{"compound": "rhombohedral Zr5C4N", "space_group": "R-3m", "method": "DFT (r2SCAN)", "cell volume per atom [Å³/atom]": 13}
{"compound": "tetragonal RhNb2Ta", "space_group": "P42/mmc", "method": "DFT (r2SCAN)", "⟨q_Bader⟩(Ta) [e]": 0.54, "⟨q_Bader⟩(Nb) [e]": 0.64, "⟨q_Bader⟩(Rh) [e]": -1.82}
{"compound": "monoclinic GaInAg2Se2Te2", "space_group": "C2", "system": "ε_biax = +3% in the (001) plane", "method": "DD-PBE0", "calculated band-gap energy [eV]": 0.7}
{"compound": "tetragonal Ga2Ti", "space_group": "I41/amd", "system": "(001) surface, 18.1 Å slab", "method": "hybrid DFT (HSE06)", "density of states within about 0.2 eV of the Fermi energy [states/eV per atom]": 0.278}
{"compound": "monoclinic C6H10Cl2N4", "space_group": "P21/c", "method": "r2SCAN+rVV10", "electron DOS effective mass [m0]": 3.4, "N_C (300 K) [cm^-3]": 1.6e+20, "splitting between the lowest and second-lowest conduction bands [eV]": 0.00, "m_h* [m0]": 2.9, "m_h* (DOS) [m0]": 3.0, "VB effective density of states at 300 K [cm^-3]": 1.3e+20}
{"compound": "cubic Zn3MgSe4", "space_group": "P-43m", "system": "hole-type charge carriers", "method": "HSE06 with spin–orbit coupling", "thermoelectric power (TEP) at 900 K with doping of 1e+18 per cubic centimetre [uV/K]": 687, "thermoelectric power (TEP) at 900 K with doping of 1e+19 per cubic centimetre [uV/K]": 490, "thermoelectric power (TEP) at 900 K with doping of 1e+20 per cubic centimetre [uV/K]": 297, "thermoelectric power (TEP) at 900 K with doping of 1e+21 per cubic centimetre [uV/K]": 138}
{"compound": "cubic Sn3Mg8Ge", "space_group": "Pm-3m", "method": "r2SCAN shifted to the HSE06 gap with spin–orbit coupling", "α_direct at λ = 589 nm [per μm]": 12, "theoretical maximum power conversion efficiency of a 0.5 μm thick solar cell from direct absorption [%]": 1.1}
{"compound": "orthorhombic Au5SrGe2", "space_group": "Immm", "method": "DFT (r2SCAN)", "CIELAB lightness": 81, "a* value": -1, "CIELAB b*": 10, "CIELAB chroma C*": 10}
{"compound": "triclinic PtC10N2H8Br2Cl2", "space_group": "P-1", "method": "r2SCAN+rVV10", "average atomic basin volume of nitrogen from Bader analysis [Å³]": 11.3, "average atomic basin volume of hydrogen from Bader analysis [Å³]": 5.5, "average atomic basin volume of platinum from Bader analysis [Å³]": 20.1, "average atomic basin volume of carbon from Bader analysis [Å³]": 10.2, "average atomic basin volume of bromine from Bader analysis [Å³]": 34.1, "average atomic basin volume of chlorine from Bader analysis [Å³]": 29.2}
{"compound": "Ca2TaMoO6", "space_group": "P21/c", "system": "at 300 K", "method": "r2SCAN+U", "a-axis lattice thermal conductivity [W/(m·K)]": 6.5, "b-axis lattice thermal conductivity [W/(m·K)]": 6.1, "κ_ph ∥ c [W/(m·K)]": 6.5}
{"compound": "Y2Ga3Al", "space_group": "Fmmm", "method": "DFT (r2SCAN)", "reflectance trough wavelength [nm]": 520, "R at the reflectance dip [%]": 42}
{"compound": "SrZnO2(100) (Pnma) deposited on InGaN2(010) (Pmc21) [wurtzite (10-10)]", "method": "r2SCAN+rVV10 with HSE06 band edges", "valence band offset (SrZnO2 relative to InGaN2) [eV]": 0.75, "conduction band offset (SrZnO2 relative to InGaN2) [eV]": 3.01}
{"compound": "cubic Rh3ScC", "space_group": "Pm-3m", "method": "r2SCAN with spin–orbit coupling", "remark": "The undoped crystal's own electrons and holes change the coefficient by 10 μV/K or more up to 10²⁰ per cm³ at 300 K, up to 10²¹ at 600 K and up to 10²¹ at 900 K, and the second set's often at heavier doping and lower temperature too. Those values hang on the overlap, and on giving electrons and holes the same relaxation time. r2SCAN can close a real gap. HSE06 gives these bands no gap", "undoped conductivity σ divided by scattering time τ at 300 K [×10¹⁸ per Ω m s]": 16, "undoped conductivity σ divided by scattering time τ at 600 K [×10¹⁸ per Ω m s]": 24, "undoped conductivity σ divided by scattering time τ at 900 K [×10¹⁸ per Ω m s]": 35}
{"compound": "PtSi", "space_group": "R-3m", "method": "DFT (r2SCAN)", "remark": "metallic, and in good metals electrons carry most of the heat", "B/G ratio": 5.17, "compressional wave velocity [km/s]": 4.35, "v_t [km/s]": 1.71, "Debye velocity [km/s]": 1.93, "Debye temperature [K]": 228, "minimum lattice thermal conductivity [W/(m·K)]": 0.68}
{"compound": "Fm-3m Co2FeSi(111) on P63mc CdBr2(0001) [4H polytype]", "method": "r2SCAN+rVV10", "remark": "this method failed a lab check: work of separation", "work of interfacial separation [J/m2]": 0.691}
{"compound": "tetragonal PtCrV2N", "space_group": "P4/mmm", "method": "DFT (r2SCAN)", "absolute value of the nuclear quadrupole coupling constant of chromium [MHz]": 14.4, "position of the highest-frequency peak in the chromium NQR spectrum [MHz]": 7.22, "principal EFG component V_zz at the N site [×10²¹ V/m²]": 1.65, "EFG asymmetry parameter η at the N site": 0.00, "absolute value of the nuclear quadrupole coupling constant of nitrogen [MHz]": 0.816, "position of the highest-frequency peak in the nitrogen NQR spectrum [MHz]": 0.612}
{"compound": "tetragonal AgPd9Sc2", "space_group": "P4/mmm", "method": "DFT (r2SCAN)", "CIELAB lightness": 80, "a* value": -5, "CIELAB b*": -6, "CIELAB chroma C*": 8}
{"compound": "cubic InCuSc", "space_group": "F-43m", "method": "optB88-vdW", "cell volume per atom [Å³/atom]": 20}
{"compound": "triclinic GaAuRb2Cl6", "space_group": "P1", "method": "r2SCAN+rVV10", "energy above the hull (EAH) [meV atom⁻¹]": 48, "cohesive energy E_c [eV per atom]": 3.22, "mass density [g/cm³]": 3.60, "DFT+SOC formation energy [eV per atom]": -1.572}
{"compound": "hexagonal AuYbSb", "space_group": "P63mc", "method": "DFT (r2SCAN)", "Δa/a_0 in percent at a ΔV/V_0 of 1%": 0.16, "percentage lattice strain Δc/c at 1% volume dilatation": 0.69}
{"compound": "tetragonal InZn3Ca", "space_group": "I4mm", "system": "ε_biax = +1% in the (100) plane", "method": "DFT (r2SCAN)", "calculated band-gap energy [eV]": 0.0}
{"compound": "orthorhombic RuCuAgO4", "space_group": "Imma", "method": "r2SCAN+U", "4d-projected electron count per Ag site in the occupied bands": 9.7, "occupied Ag 4d band center relative to the valence band maximum [eV]": -2.20, "3d-projected electron count per Cu site in the occupied bands": 9.3, "occupied Cu 3d band center relative to the valence band maximum [eV]": -3.87, "4d-projected electron count per Ru site in the occupied bands": 5.6, "occupied Ru 4d band center relative to the valence band maximum [eV]": -4.36}
{"compound": "Ba3HfZrTiO9", "space_group": "P3m1", "method": "r2SCAN+D3(BJ)-ATM", "directionally averaged hole effective mass (harmonic mean) [m0]": 1.259, "max. Γ phonon freq. (computed cell) [cm⁻¹]": 796.0}
{"compound": "tetragonal Ga2Pd5YLa", "space_group": "P4/mmm", "method": "DFT (r2SCAN)", "free-carrier plasma energy without interband screening [eV]": 4.24, "lowest principal unscreened plasma frequency [eV]": 3.89, "position of the lowest plasmon resonance [eV]": 11.20, "plasmonic quality factor −ε_1/ε_2 at 633 nm": 0.21, "total solar absorptance of an opaque surface [%]": 42, "daylight transmission at 10 nm thickness [%]": 29}
{"compound": "tetragonal ZnPdRhHf", "space_group": "I-4m2", "method": "DFT-LDA", "heat of formation [eV per atom]": -0.8}
{"compound": "In2O3 glass", "system": "molybdenum-on-indium substitution, averaged over sites", "method": "hybrid DFT (HSE06)", "remark": "this method failed its lab check; a learned potential made the glass", "effective Hubbard U in charge state +2 [eV]": 0.79}
{"compound": "tetragonal BiNi2La5", "space_group": "I4/mcm", "method": "DFT (r2SCAN)", "N(E_F) including spin-orbit coupling [per eV per atom]": 0.89}
{"compound": "monoclinic Ag2MgSiS2Se2", "space_group": "C2", "method": "DFT (PBEsol)", "remark": "doubtful", "static ε_r": 9}
{"compound": "monoclinic Sc3PdAg3O8", "space_group": "C2/m", "method": "DFT (r2SCAN)", "⟨q_Bader⟩(Ag) [e]": 0.58, "⟨q_Bader⟩(Pd) [e]": 1.45, "⟨q_Bader⟩(Sc) [e]": 2.09, "⟨q_Bader⟩(O) [e]": -1.18}
{"compound": "monoclinic MoFePb2O6", "space_group": "C2/m", "method": "r2SCAN+U", "incompressibility [GPa]": 163}
{"compound": "trigonal RhCoAsO6", "space_group": "P-31c", "system": "temperature: 600 K", "method": "r2SCAN+U", "a-axis lattice thermal conductivity [W/(m·K)]": 8.0, "b-axis lattice thermal conductivity [W/(m·K)]": 8.0, "κ_ph ∥ c [W/(m·K)]": 4.0}
{"compound": "orthorhombic Pd2BaSi2", "space_group": "Cmcm", "method": "DFT (r2SCAN)", "absolute value of the nuclear quadrupole coupling constant of palladium [MHz]": 139, "position of the highest-frequency peak in the palladium NQR spectrum [MHz]": 39.6, "principal EFG component V_zz at the Si site [×10²¹ V/m²]": 2.85, "EFG asymmetry parameter η at the Si site": 0.37}